DFT results

## Y$_4$Zr$_3$O$_{12}$ [No. 2]
evGW0 from r2SCAN results
E$_g$^dir (evGW₀): 6.74 eV